Calculated properties

Within PBEsol, ordered Zr<sub>0.25</sub>Ti<sub>0.75</sub>Si (Pmmm, #47) is found to have a volume of the conventional unit cell of 119.9 Å³ and a number of atoms in the cell of 8.